Crystal & Symmetry & Functional & Cell volume V (16 atoms) [Å³] \\
\hline
Cs2RbCrO4 & Pmmn & r2SCAN+U & 359.7 \\